Computed values

Q: What does DFT (r2SCAN) give for monoclinic Cs2Sb2OF10 [P2/c, #13]?
A: The average Bader volume per Cs atom is 35.9 Å³, the average Bader volume per Sb atom is 8.3 Å³, the average Bader volume per O atom is 15.6 Å³ and the average Bader volume per F atom is 16.4 Å³.

Task: estimate the DFT (r2SCAN) result for rhombohedral CoFe8Zr3 [R3m, #160].
Answer: average Bader volume per Zr atom 14.0 Å³, average Bader volume per Fe atom 14.1 Å³ and average Bader volume per Co atom 15.1 Å³

Q: What does DFT (r2SCAN) give for K3LuV2O8 [P-3m1]?
A: The average Bader volume per K atom is 19.3 Å³, the average Bader volume per Lu atom is 11.8 Å³, the average Bader volume per V atom is 7.5 Å³ and the average Bader volume per O atom is 17.3 Å³.

Q: What does DFT (r2SCAN) give for orthorhombic PtNiY2 [Pmc2_1, #26]?
A: The average Bader volume per Y atom is 16.1 Å³, the average Bader volume per Ni atom is 22.9 Å³ and the average Bader volume per Pt atom is 29.6 Å³.

Task: estimate the DFT (r2SCAN) result for tetragonal CrMo4V4 [I4/mmm, #139].
Answer: average Bader volume per V atom 11.4 Å³, average Bader volume per Mo atom 17.0 Å³ and average Bader volume per Cr atom 13.8 Å³

Task: estimate the r2SCAN+rVV10 result for tetragonal NbTl2CsS4 [I-42m, #121].
Answer: average Bader volume per Cs atom 34.0 Å³, average Bader volume per Tl atom 31.5 Å³, average Bader volume per Nb atom 14.5 Å³ and average Bader volume per S atom 33.1 Å³

Q: What does r2SCAN+rVV10 give for In5Sn2Bi4 [P2/m]?
A: The average Bader volume per In atom is 26.9 Å³, the average Bader volume per Sn atom is 31.5 Å³ and the average Bader volume per Bi atom is 33.0 Å³.

Task: estimate the r2SCAN+U result for monoclinic copper pyrovanadate [C2/c, #15].
Answer: average Bader volume per Cu atom 11.8 Å³, average Bader volume per V atom 6.8 Å³ and average Bader volume per O atom 13.6 Å³

Q: What does DFT (r2SCAN) give for TaMo2 [I4/mmm]?
A: The average Bader volume per Ta atom is 15.4 Å³ and the average Bader volume per Mo atom is 16.8 Å³.

Q: What does DFT (r2SCAN) give for Y6C2TeSe3 [C2/m]?
A: The average Bader volume per Y atom is 15.5 Å³, the average Bader volume per C atom is 22.8 Å³, the average Bader volume per Te atom is 35.4 Å³ and the average Bader volume per Se atom is 32.0 Å³.

Q: What does DFT (r2SCAN) give for orthorhombic Mo5Sc [Cmmm, #65]?
A: The average Bader volume per Sc atom is 9.9 Å³ and the average Bader volume per Mo atom is 17.5 Å³.

Q: What does r2SCAN+rVV10 give for orthorhombic EuICl [Pnma, #62]?
A: The average Bader volume per Eu atom is 20.6 Å³, the average Bader volume per I atom is 41.1 Å³ and the average Bader volume per Cl atom is 26.8 Å³.

Q: What does r2SCAN+U+rVV10 give for RbNiBr3 [P63/mmc]?
A: The average Bader volume per Rb atom is 28.7 Å³, the average Bader volume per Ni atom is 10.9 Å³ and the average Bader volume per Br atom is 34.1 Å³.

Q: What does DFT (r2SCAN) give for trigonal Nb10Si6C [P-31m, #162]?
A: The average Bader volume per Nb atom is 14.3 Å³, the average Bader volume per Si atom is 17.6 Å³ and the average Bader volume per C atom is 11.4 Å³.

Task: estimate the r2SCAN+rVV10 result for orthorhombic chlorine trifluoride [Pnma, #62].
Answer: average Bader volume per Cl atom 14.9 Å³ and average Bader volume per F atom 13.5 Å³

Task: estimate the DFT (r2SCAN) result for VCo2Zn [P4/mmm].
Answer: average Bader volume per V atom 9.4 Å³, average Bader volume per Co atom 12.9 Å³ and average Bader volume per Zn atom 11.9 Å³